triclinic C<sub>5</sub>H<sub>15</sub>NO<sub>7</sub>P<sub>2</sub> (space group P-1, No. 2) by r2SCAN+rVV10 → bulk modulus B 22 GPa
TiTaGaAl (space group Pmmm) by HSE06 → bulk modulus B 149 GPa